The point defect Sr_Ba in Ba2Ge (space group Pnma, #62) (growth environment most conducive to this defect, lattice site 4c (0.15, 0.25, 0.58)) was studied in r2SCAN with HSE06 band edges, where its defect formation energy of the 0 charge state for EF at the valence band edge equals -0.04 eV.

Within rigid-ion Morse (force field), Ca2TiGeO6 (space group Fm-3m, #225) is found to have a lowest optical-branch frequency at the BZ center (negative for an imaginary mode) of -143.7 1/cm.

Within DFT (r2SCAN), chalcopyrite zinc silicon arsenide is found to have a wavenumber ν̃ of the most intense IR line of 396 1/cm, an IIR of the strongest band of 368 km/mol, a ΣI_IR of 771 km/mol and a frequency of the highest polar LO mode of 408 1/cm.

BiGeF7 (space group P21) was studied in DFT (r2SCAN), where its magnitude of the Ge quadrupole coupling constant equals 3.67 MHz and its highest nuclear quadrupole resonance frequency of germanium equals 0.597 MHz.

Sr2CuAg (space group Amm2) was studied in DFT (r2SCAN) (remark: metallic, and in good metals electrons carry most of the heat), where its bulk modulus divided by modulus of rigidity equals 1.96, its speed of longitudinal sound waves equals 3.23 km/s, its transverse sound velocity equals 1.78 km/s, its average sound speed v_avg equals 1.98 km/s, its θD equals 190 K and its κL,min equals 0.39 W/m-K.

Within DFT (r2SCAN), BaLaAu2Sn2 (space group P-3m1) is found to have a Ba 5d PDOS at EF (states/eV/Ba atom) of 0.37, a La 5d PDOS at EF (states/eV/La atom) of 0.48, a La 4f PDOS at EF (states/eV/La atom) of 0.080, an Au 5d PDOS at EF (states/eV/Au atom) of 0.11, a Sn 5s PDOS at EF (states/eV/Sn atom) of 0.009 and a Sn 5p PDOS at EF (states/eV/Sn atom) of 0.67.

Within DFT (r2SCAN), Y2GaAl (space group P2_1/m, #11) is found to have an electric field gradient Vzz at Ga of -0.89 ×10²¹ V/m², a ηQ(Ga) of 0.74, a magnitude of the Ga quadrupole coupling constant of 3.67 MHz, a highest nuclear quadrupole resonance frequency of gallium of 1.99 MHz, an electric field gradient Vzz at Al of 1.12 ×10²¹ V/m² and a ηQ(Al) of 0.54.

Within r2SCAN shifted to the HSE06 gap, SrCdTi2O6 (space group C2/c, #15) is found to have a refractive index extrapolated to infinite wavelength of 1.92, a high-frequency relative permittivity of 3.68, a refractive index at a wavelength of 589 nm of 1.96, a long-wavelength refractive-index anisotropy of 0.055, an optical birefringence at 589 nm of 0.059 and an Abbe number Vd of 29.

the InxAl1−xAs (x = 0.6875)–GaSb heterointerface, pseudomorphic on GaSb(001) was studied in HSE06 + SOC, where its electron barrier from the first layer into the second layer equals 0.495 eV, its hole barrier from the first layer into the second layer equals -0.609 eV, its calculated Eg(first layer) equals 0.704 eV and its calculated Eg(second layer) equals 0.589 eV.

Mo0.25W0.75Se2 on MoSSe was studied in r2SCAN+rVV10 with HSE06 band edges (remark: this method failed a lab check: barrier for holes), where its hole barrier from the bottom layer into the top layer equals -0.254 eV.

Within r2SCAN+rVV10, TbTe(100) on NbGe2(0001) is found to have an interfacial work of separation of 1.85 J/m², a minimum interfacial distance of 2.67 angstrom and a contact potential across the interface of -0.79 eV.

The point defect H_i in columbite-type magnesium metavanadate was studied in DFT (r2SCAN), where its binding energy for single-H insertion equals 0.41 eV, its effective volume of one added hydrogen atom equals 3.9 Å³ and its M_tot(host cell + one H atom) − M_tot(host cell) equals 1 Bohr magnetons.